First-principles data

Al1 Cr1 Ni1 O4 (space group Imma); r2SCAN; magnetic moment: 0.00 μB/formula unit
Cu2 In1 P2 Y1 (space group P-3m1); r2SCAN; magnetic moment: 0.00 μB/formula unit
Cu2 Sn1 Te4 Tl2 (space group Ibam); r2SCAN; magnetic moment: 0.00 μB/formula unit
TaGaAl2 (space group I4/mmm); r2SCAN; magnetic moment: 0.00 μB/formula unit
As1 Ce1 O1 Ru1 (space group P4/nmm); HSE06; magnetic moment: 0.97 μB/formula unit
MnVF6 (space group R-3); M06-SX (remark: other calculations of this phase find no net moment); magnetic moment: 6.0 μB/formula unit
Dy3 Fe6 Ge5 (space group Immm); r2SCAN (remark: 4f moments left out); magnetic moment: 0.00 μB/formula unit
Mn4 Nb1 S8 (space group Cm); r2SCAN; magnetic moment: 0.00 μB/formula unit
I6 Ni1 Sn1 (space group R3); r2SCAN0 (remark: another spin order may be lower); magnetic moment: 2.0 μB/formula unit
GdCrO3 (space group Pnma); r2SCAN+U+rVV10 (remark: the magnetic order is undecided); magnetic moment: 0.00 μB/formula unit
Cu2 S1 (space group P4/nmm); r2SCAN+rVV10; magnetic moment: 0.00 μB/formula unit
Cd2 Pr1 (space group P6/mmm); LDA (remark: other calculations of this phase find no net moment); magnetic moment: 2.91 μB/formula unit
LaMnNbO6 (space group P312); r2SCAN+rVV10 (remark: another spin order may be lower); magnetic moment: 3.00 μB/formula unit
Ba4 Mn5 O15 Sr1 (space group P4/mmm); PBE+U (remark: another spin order may be lower); magnetic moment: 16.78 μB/formula unit
Ba1 S3 V1 (space group C2221); r2SCAN+D3(BJ) (remark: another spin order may be lower); magnetic moment: 0.95 μB/formula unit
B1 Ge3 Nb5 (space group P63/mcm); r2SCAN; magnetic moment: 0.00 μB/formula unit